We ran HSE06 on orthorhombic Zn2SiO4 (zinc orthosilicate) [Pbca] and found that its unit cell volume is 653.5 Å³ and its number of atoms in the cell is 56.
When tetragonal CuNb2Ti [P4mm] is calculated with PBEsol, the unit cell volume (4 atoms) is 63.01 Å³.
When C15 Ni2Hf [Fd-3m] is calculated with MACE-MPA-0 (machine-learned potential), the unit cell volume is 333.3 Å³ and the number of formula units Z is 8.
We ran r2SCAN on Ca2ErTaO6 [P21/c] and found that its unit cell volume is 258.0 Å³ and its number of formula units Z is 2.
When hexagonal Zn3Ca2SiP2 [P63/mmc] is calculated with r2SCAN, the unit cell volume (Z = 2) is 317.1 Å³ and the volume per atom is 19.82 Å³.
We ran r2SCAN on trigonal Cu2Rb4Sb3Te8 [P-3m1] and found that its unit cell volume (Z = 1) is 589.9 Å³.
We ran AM05 on tetragonal MoTi2ZrGe2 [P4mm] and found that its unit cell volume (6 atoms) is 97.06 Å³ and its volume per atom is 16.18 Å³.
We ran r2SCAN+rVV10 on orthorhombic InZnTe [Pmm2] and found that its unit cell volume (12 atoms) is 338.0 Å³.
When MgGe2O5 [Cmcm] is calculated with HSE06, the unit cell volume (32 atoms) is 337.0 Å³ and the volume per atom is 10.53 Å³.
We ran BEEF-vdW on delta′-LiAl3 [Pm-3m] and found that its unit cell volume is 64.44 Å³ and its number of atoms in the cell is 4.
We ran r2SCAN on cubic GaZnNi2 [Fm-3m] and found that its unit cell volume (16 atoms) is 187.7 Å³.
We ran r2SCAN+rVV10 on orthorhombic VCuK2Se4 [Fddd] and found that its unit cell volume (Z = 8) is 1709 Å³.